With r2SCAN, we obtain for SrHf₄S₈ in R3̄m a modulus of rigidity of 30.3 GPa, an elastic modulus (E) of 74.1 GPa, a Poisson's coefficient ν of 0.22, a density ρ of 5.44 g/cc, a bulk modulus of 39.3 GPa and an AU of 1.9.
Calculations on ScSbTe in Pnma with r2SCAN+rVV10 yield a modulus of rigidity of 40.3 GPa, an elastic modulus (E) of 101 GPa, a Poisson's coefficient ν of 0.26, a density ρ of 6.47 g/cc, a bulk modulus of 68.7 GPa and an AU of 0.30.
With r2SCAN, we obtain for Nd₂Co₃Al₉ in Cmcm a modulus of rigidity of 78.0 GPa, an elastic modulus (E) of 191 GPa, a Poisson's coefficient ν of 0.22, a density ρ of 5.21 g/cc, a bulk modulus of 113 GPa and an AU of 0.11.
With r2SCAN, we obtain for TiTaC in Imma a modulus of rigidity of 70 GPa and an elastic modulus (E) of 188 GPa.